| crystal | symmetry | theory | result |
|---|---|---|---|
| Cs2Cd3Te4 | Ibam, No. 72 | r2SCAN + SOC | valence-band spin splitting 0.00 meV; spin-splitting parameter α of the valence band 0.00 eV Å; conduction-band spin splitting Δ_c 0.00 meV; conduction-band spin-splitting constant α 0.00 eV Å |
| CaAuO2 | C2/m | r2SCAN + SOC | valence-band spin splitting 0.00 meV; spin-splitting parameter α of the valence band 0.00 eV Å; conduction-band spin splitting Δ_c 0.00 meV; conduction-band spin-splitting constant α 0.00 eV Å |
| C20H11F2NO2 | P-1, No. 2 | r2SCAN + SOC | valence-band spin splitting 0.00 meV; spin-splitting parameter α of the valence band 0.00 eV Å; conduction-band spin splitting Δ_c 0.00 meV; conduction-band spin-splitting constant α 0.00 eV Å |
| BaZn2Sn2O7 | I4/mmm | r2SCAN + SOC | valence-band spin splitting 0.00 meV; spin-splitting parameter α of the valence band 0.00 eV Å; conduction-band spin splitting Δ_c 0.00 meV; conduction-band spin-splitting constant α 0.00 eV Å |
| NaLuP2Se6 | P-31c, No. 163 | r2SCAN + SOC | valence-band spin splitting 0.00 meV; spin-splitting parameter α of the valence band 0.00 eV Å; conduction-band spin splitting Δ_c 0.00 meV; conduction-band spin-splitting constant α 0.00 eV Å |
| C16H20FNO2 | P1 | r2SCAN + SOC | valence-band spin splitting 0.00 meV; conduction-band spin splitting Δ_c 0.00 meV |
| CaMg6ZnO8 | P4/mmm | r2SCAN + SOC | valence-band spin splitting 0.00 meV; spin-splitting parameter α of the valence band 0.00 eV Å; conduction-band spin splitting Δ_c 0.00 meV; conduction-band spin-splitting constant α 0.00 eV Å |
| PSI | P212121, No. 19 | r2SCAN + SOC | valence-band spin splitting 0.00 meV; spin-splitting parameter α of the valence band 0.10 eV Å; conduction-band spin splitting Δ_c 67 meV; conduction-band spin-splitting constant α 0.55 eV Å |
| BaBeP2O7 | P-1, No. 2 | r2SCAN + SOC | valence-band spin splitting 0.00 meV; spin-splitting parameter α of the valence band 0.00 eV Å; conduction-band spin splitting Δ_c 0.00 meV; conduction-band spin-splitting constant α 0.00 eV Å |
| Ba8Zr3Sb4O24 | I4/mmm, No. 139 | r2SCAN + SOC | valence-band spin splitting 0.00 meV; spin-splitting parameter α of the valence band 0.00 eV Å; conduction-band spin splitting Δ_c 0.00 meV; conduction-band spin-splitting constant α 0.00 eV Å |
| C16H17ClO2Sn | Cc, No. 9 | r2SCAN + SOC | valence-band spin splitting 0.00 meV; conduction-band spin splitting Δ_c 6 meV |
| C9H8BrIOSe | P21, No. 4 | r2SCAN + SOC | valence-band spin splitting 4 meV; conduction-band spin splitting Δ_c 8 meV; conduction-band spin-splitting constant α 0.10 eV Å |